Simulation summary

YScSn6 [P4/mmm]
functional: PET-MAD-S 1.6 (machine-learned potential)
C11: 58.71 GPa
C12: 59.76 GPa
C13: 55.62 GPa
C33: 68.01 GPa
C44: 17.65 GPa